Calculated properties

r2SCAN+U predicts that RaV2(P2O7)2 (P-1) has a valence band edge splitting ΔE_v between spin channels of 1.85 eV and an energy separation between the spin-up and spin-down conduction band minima of 1.27 eV.